Li2Ca2Mg2O5 (P-3m1) | PBE | cell volume V (11 atoms): 119.4 Å³
MgAu2S4 (I41/a) | PBEsol | cell volume V: 526.8 Å³ | number of atoms in the cell: 28
AgFeSnSe4 (Imma) | r2SCAN | cell volume V (Z = 4): 641.3 Å³
CoBr2·2H2O (C2/m) | r2SCAN+rVV10 | cell volume V (Z = 2): 239.8 Å³
CdHg5S6 (Pm) | AM05 | cell volume V: 307.8 Å³ | number of atoms in the cell: 12
Fe3O4F (C2/c) | r2SCAN | cell volume V: 339.5 Å³ | number of atoms in the cell: 32 | volume per atom: 10.61 Å³
Ta2NbCo9 (P-3m1) | r2SCAN | cell volume V: 140.2 Å³ | number of atoms in the cell: 12
PbGe9 (Imm2) | PBE | cell volume V: 512.2 Å³ | number of atoms in the cell: 20